We ran r2SCAN on Li5Au2Tl (space group I4/mmm) and found that its volume of the unit cell is 267.5 Å³ and its number of atoms in the cell is 16.
When silver hexafluorotantalate (space group P42/mcm) is calculated with r2SCAN, the volume of the unit cell is 235.2 Å³, the number of atoms in the cell is 16 and the volume per atom is 14.70 Å³.
When RbIr2As2 (space group I4/mmm) is calculated with PBEsol, the volume of the unit cell is 221.0 Å³, the number of atoms in the cell is 10 and the volume per atom is 22.10 Å³.
When Ruddlesden-Popper barium orthostannate (space group I4/mmm) is calculated with r2SCAN, the volume of the unit cell is 230.6 Å³ and the number of atoms in the cell is 14.
We ran r2SCAN on RbHgF4 (space group Cmmm) and found that its volume of the unit cell is 216.2 Å³, its number of formula units Z is 2 and its volume per atom is 18.02 Å³.
We ran PBEsol on rock salt vanadium monoxide (space group Fm-3m) and found that its volume of the unit cell is 73.44 Å³ and its number of formula units Z is 4.
We ran PBE on β-silicon nitride and found that its volume of the unit cell (14 atoms) is 148.8 Å³.
We ran r2SCAN+U on Cu3WO5 (space group P21/m) and found that its volume of the unit cell (Z = 2) is 268.0 Å³ and its volume per atom is 14.89 Å³.
We ran r2SCAN on BaC8 (space group P6/mmm) and found that its volume of the unit cell is 112.7 Å³ and its number of atoms in the cell is 9.
When Pt6Ni5Al (space group C2/m) is calculated with EAM (force field), the volume of the unit cell (Z = 2) is 313.0 Å³ and the volume per atom is 13.04 Å³.
When lanthanum yttrium oxide (space group P3m1) is calculated with SevenNet-l3i5 (machine-learned potential), the volume of the unit cell is 76.53 Å³ and the number of formula units Z is 1.
We ran PBEsol on ordered In0.4Al0.6P0.8As0.2 (space group R3m) and found that its volume of the unit cell (hexagonal axes, 30 atoms) is 684.7 Å³.